r²SCAN+U gives Mg₄NiO₅ [R3̄m] a volume of the conventional unit cell (hexagonal axes, 90 atoms) of 837.0 Å³.
DFT (PBEsol) gives Zr6IrBiSb [P-62c] a cell volume V (18 atoms) of 388.7 Å³ and a volume per atom of 21.59 Å³.
r²SCAN+rVV10 predicts that Zn₇CoTe₈ [F4̄3m] has a conventional cell volume (Z = 4) of 1786 Å³.
DFT (PBEsol) predicts that ordered Ga₀.₇₅Al₀.₂₅P₀.₂₅Sb₀.₇₅ [R3m] has a unit-cell volume (hexagonal axes) of 638.1 Å³ and a number of atoms in the cell of 24.
PET-OMAD-S (machine-learned potential) predicts that wurtzite BP [P63mc] has a unit cell volume of 46.23 Å³, a number of atoms in the cell of 4 and a volume per atom of 11.56 Å³.
DFT (r2SCAN) gives TiAl₃Co₄ [Im3̄m] a volume of the conventional unit cell (16 atoms) of 186.3 Å³ and a volume per atom of 11.64 Å³.
SCAN gives zinc blende mercury(II) selenide [F4̄3m] a volume of the conventional unit cell of 233.0 Å³ and a number of formula units Z of 4.
DFT (r2SCAN) gives Hf₆NiBi₂ [P6̄2m] a volume of the unit cell of 191.9 Å³ and a number of formula units Z of 1.
PET-OMat-S+D3(BJ) (machine-learned potential) predicts that Mg₅Zn₂Se₃Te₄ [R3m] has a unit cell volume (hexagonal axes) of 1198 Å³ and a number of atoms in the cell of 42.
r²SCAN+U predicts that SrCu₃Ge₄O₁₂ [Im3̄] has a conventional cell volume of 383.2 Å³ and a number of atoms in the cell of 40.
PET-OMat-S (machine-learned potential) gives SrCaPb₂TeS₃ [Pm] a unit cell volume of 233.0 Å³ and a number of formula units Z of 1.
DFT (PBE) predicts that orthorhombic perovskite scandium orthoaluminate has a volume of the conventional unit cell of 191.1 Å³ and a number of formula units Z of 4.
r²SCAN+rVV10 gives Li₂Mg₂Ge₂Te₅ [P3̄m1] a unit-cell volume of 276.2 Å³, a number of formula units Z of 1 and a volume per atom of 25.11 Å³.
DFT (PBEsol) predicts that CsRbNa₂Ti₂O₆ [Amm2] has a unit-cell volume of 364.5 Å³, a number of formula units Z of 2 and a volume per atom of 15.19 Å³.
PET-OMat-S (machine-learned potential) gives stannite-type CZGeSe a cell volume (16 atoms) of 360.7 Å³ and a volume per atom of 22.54 Å³.
r²SCAN+rVV10 predicts that HfBeBi [P4/nmm] has a conventional cell volume of 127.3 Å³, a number of formula units Z of 2 and a volume per atom of 21.22 Å³.
DFT (PBE) predicts that rock-salt LiCl [Fm-3m] has a unit-cell volume (Z = 4) of 136.6 Å³ and a volume per atom of 17.08 Å³.
hybrid DFT (HSE06) gives CuMgHgInS₄ [I4̄] a unit cell volume of 365.6 Å³ and a number of atoms in the cell of 16.
DFT (r2SCAN) gives spinel cadmium thiochromite [Fd3̄m] a volume of the unit cell of 1088 Å³ and a number of atoms in the cell of 56.
DFT (r2SCAN) predicts that Ti₃C₂P [P6₃/mmc] has a unit cell volume of 141.0 Å³, a number of formula units Z of 2 and a volume per atom of 11.75 Å³.
r²SCAN+rVV10 gives ordered Cs₀.₅Rb₀.₅TlCl₄ [I4̄] a unit-cell volume of 802.8 Å³ and a number of atoms in the cell of 24.
DFT (r2SCAN) predicts that FePd₄Pt₅ [Cmmm] has a unit cell volume (Z = 2) of 298.0 Å³.
DFT (r2SCAN) predicts that cubic pyrochlore bismuth pyrotitanate has a volume of the unit cell of 1100 Å³ and a number of atoms in the cell of 88.
DFT (r2SCAN) gives cubic Laves phase ZrZn₂ a volume of the unit cell of 395.6 Å³, a number of atoms in the cell of 24 and a volume per atom of 16.48 Å³.